DFT results

crystal & space group & functional & lattice vibrational entropy at 50 K [J/(mol K)] & lattice vibrational entropy at 100 K [J/(mol K)] & lattice vibrational entropy at 200 K [J/(mol K)] & lattice vibrational entropy at 298 K [J/(mol K)] & lattice vibrational entropy at 600 K [J/(mol K)] & lattice vibrational entropy at 1000 K [J/(mol K)] \\
\hline
Be₂Sr₃O₅ & P2₁/c & DFT-r2SCAN & 19 & 62 & 146 & 213 & 359 & 478 \\
In₂FeO₄ & I4₁/amd & r2SCAN+U & 10.5 & 38.5 & 98.7 & 149.8 & 258.3 & 344.4 \\
CuMg4O5 & C2/m & DFT-r2SCAN & 3 & 21 & 88 & 154 & 304 & 426 \\
CaBaF₂ & R3̄m & DFT-r2SCAN & 16.0 & 48.0 & 100.8 & 136.8 & 204.0 & 254.4 \\
WGdO₄Cl & C2/m & DFT-r2SCAN & 21.7 & 62.3 & 133.0 & 184.8 & 290.5 & 375.2 \\
Ga₂MnS₄ & P4̄2m & DFT-r2SCAN & 19.6 & 61.6 & 140.0 & 198.8 & 313.6 & 401.1 \\
Cr₄BaS₇ & P2₁/c & DFT-r2SCAN & 29 & 92 & 224 & 325 & 522 & 672 \\
Sr6ScGa(BO3)6 & R-3 & DFT-r2SCAN & 32 & 141 & 374 & 570 & 1002 & 1373 \\
AgGe₂AsSe₆ & C2/c & r2SCAN+rVV10 & 76 & 174 & 315 & 408 & 578 & 704 \\
MgAs2O4 & P42/mbc & DFT-r2SCAN & 9.8 & 34.3 & 88.9 & 135.8 & 239.4 & 324.1 \\
HgLiPO₄ & P4̄2₁m & r2SCAN+rVV10 & 16.8 & 45.5 & 96.6 & 139.3 & 235.9 & 317.8 \\
InTi₃N & Cmcm & DFT-r2SCAN & 6.5 & 30.0 & 79.5 & 119.0 & 198.0 & 260.0 \\
MoSc₆O₁₂ & R3̄ & DFT-r2SCAN & 13 & 63 & 200 & 325 & 608 & 838 \\
Ga₂Se₃O₉ & P6₃/m & DFT-r2SCAN & 21 & 71 & 178 & 270 & 475 & 643 \\
L12 Ag₃Mg & - & DFT-r2SCAN & 23.2 & 64.8 & 123.6 & 161.6 & 230.0 & 280.4 \\
HfMnSr₂O₆ & I4/m & r2SCAN+U & 14 & 57 & 145 & 218 & 371 & 493 \\
MnNa₆Te₄ & P6₃mc & r2SCAN+rVV10 & 82 & 202 & 367 & 472 & 660 & 800 \\
Fe₂K₂Rb₄O₅ & C2/m & r2SCAN+U & 78 & 190 & 356 & 468 & 681 & 842 \\
NaKS₂O₇ & P1̄ & DFT-r2SCAN & 29 & 80 & 167 & 234 & 383 & 509 \\
Mo₄GaLi₂Rb₃O₁₆ & I4̄2d & DFT-r2SCAN & 109 & 255 & 494 & 673 & 1056 & 1368 \\
AuCrSnSe3 & Cmcm & DFT-r2SCAN & 40.2 & 99.6 & 186.0 & 242.4 & 344.4 & 420.6 \\
IrGaYO₆ & P3̄1c & DFT-r2SCAN & 10.8 & 41.4 & 109.8 & 170.1 & 304.2 & 413.1 \\
Fe2Al9 & P21/c & DFT-r2SCAN & 13 & 63 & 177 & 267 & 447 & 584 \\
ZrNi4P2 & P42/mnm & DFT-r2SCAN & 9.1 & 44.8 & 122.5 & 181.3 & 296.1 & 383.6 \\